Al2MgSc in P4/mmm was studied in r2SCAN, where its mean Bader charge (Sc) equals 1.26 e, its mean Bader charge (Mg) equals 1.47 e and its mean Bader charge (Al) equals -1.36 e. Within r2SCAN+rVV10, Ag4Rb3Br9 in R-3m is found to have a mean Bader charge (Rb) of 0.87 e, a mean Bader charge (Ag) of 0.59 e and a mean Bader charge (Br) of -0.55 e.